MACE-MPA-0 (machine-learned potential) run on orthorhombic O₆SnSrZr₂ (space group Amm2) finished: unit cell volume (20 atoms) = 300.8 Å³
r2SCAN+rVV10 run on Mg2SeS (space group I-42d) finished: cell volume V = 387.4 Å³, number of formula units Z = 4
DFT (LDA) run on cubic palladium (space group Fm3̄m) finished: unit cell volume = 56.33 Å³, number of atoms in the cell = 4
BEEF-vdW run on tetradymite Bi₂STe₂ finished: conventional cell volume (hexagonal axes, Z = 3) = 512.4 Å³
DFT (r2SCAN) run on orthorhombic CaCo₃Si₂ (space group Imma) finished: unit cell volume = 325.4 Å³, number of atoms in the cell = 24
r2SCAN+rVV10 run on orthorhombic COs₂SiTh (space group Cmcm) finished: cell volume (20 atoms) = 316.6 Å³, volume per atom = 15.83 Å³
DFT (LDA) run on trigonal Br₆HfRu (space group P3̄1m) finished: unit cell volume = 211.1 Å³, number of formula units Z = 1
DFT (r2SCAN) run on ZrCoPd2 (space group P4/mmm) finished: volume of the unit cell (56 atoms) = 840.0 Å³
DFT-PBEsol run on SrEu4Ag5 (space group P4/mmm) finished: cell volume (10 atoms) = 260.5 Å³, volume per atom = 26.05 Å³
RPBE run on TiBr4 (space group Pa-3) (remark: it relaxed far from the starting structure) finished: unit cell volume (Z = 8) = 2462 Å³, volume per atom = 61.55 Å³
PET-MAD-S 1.6 (machine-learned potential) run on hexagonal B₆NbSc₂ (space group P6/mmm) finished: volume of the unit cell (9 atoms) = 86.98 Å³
DFT (LDA) run on cubic Ba₂CoFeO₆ (space group Fm3̄m) finished: cell volume = 456.6 Å³, number of atoms in the cell = 40
DFT (r2SCAN) run on rhombohedral lithium hexafluoroniobate (space group R3̄) finished: unit-cell volume (hexagonal axes) = 321.1 Å³, number of formula units Z = 3
DFT-PBEsol run on rhombohedral CHfSnW (space group R3m) finished: cell volume (hexagonal axes) = 189.5 Å³, number of atoms in the cell = 12, volume per atom = 15.79 Å³
PBE+D3(BJ) run on monoclinic MoTe₄W (space group Cm) finished: volume of the conventional unit cell (12 atoms) = 290.2 Å³
DFT (r2SCAN) run on Hf5C4O (space group C2/m) finished: conventional cell volume = 247.2 Å³, number of atoms in the cell = 20
DFT-PBEsol run on tetragonal AlAs₂Tl (space group P4/mmm) finished: cell volume (Z = 1) = 85.41 Å³
DFT (LDA) run on ZrIr2In (space group P4/mmm) finished: volume of the conventional unit cell = 65.79 Å³, number of atoms in the cell = 4
DFT (r2SCAN) run on orthorhombic ScY₃ (space group Pmm2) finished: volume of the unit cell = 125.9 Å³, number of atoms in the cell = 4, volume per atom = 31.48 Å³
hybrid DFT (HSE06) run on tetragonal MoNb₆Pd (space group I4/mmm) finished: unit cell volume (16 atoms) = 274.0 Å³
hybrid DFT (HSE06) run on rhombohedral HfNNbSi (space group R3m) finished: cell volume V (hexagonal axes) = 172.4 Å³, number of atoms in the cell = 12
PET-MAD-S 1.6 (machine-learned potential) run on chalcopyrite AgAlSe2 (space group I-42d) finished: volume of the unit cell = 393.5 Å³, number of atoms in the cell = 16
DFT (r2SCAN) run on orthorhombic As₂K₂Si (space group Ibam) finished: unit-cell volume (Z = 4) = 592.4 Å³
r2SCAN+SOC run on monoclinic AlY₂Zn₃ (space group Cm) finished: conventional cell volume = 240.5 Å³, number of atoms in the cell = 12
DFT-PBEsol run on trigonal Ni₂Pt₇ (space group P3̄1m) finished: volume of the conventional unit cell = 127.7 Å³, number of atoms in the cell = 9
r2SCAN+rVV10 run on monoclinic AgCdCl₅Hg (space group C2/c) finished: unit-cell volume = 877.8 Å³, number of atoms in the cell = 32
DFT (r2SCAN) run on orthorhombic NdNiSi₂ (space group Cmcm) finished: volume of the conventional unit cell (Z = 4) = 274.7 Å³, volume per atom = 17.17 Å³
DFT-PBE run on tetragonal Cl₂F₄K₂Ta (space group P4/mmm) finished: unit cell volume = 221.6 Å³, number of formula units Z = 1, volume per atom = 24.62 Å³
DFT (r2SCAN) run on hexagonal Os₂PtRe₂ (space group P6₃/mmc) finished: volume of the unit cell = 144.7 Å³, number of formula units Z = 2
DFT (r2SCAN) run on hexagonal Ga₃OTi₅ (space group P6₃/mcm) finished: unit cell volume (Z = 2) = 259.7 Å³
SG4 run on rhombohedral Hg₄Se₃Te (space group R3m) finished: volume of the unit cell (hexagonal axes) = 728.6 Å³, number of formula units Z = 3
DFT (r2SCAN) run on orthorhombic Cs₄O₆Rb₂ (space group Immm) finished: cell volume (24 atoms) = 600.5 Å³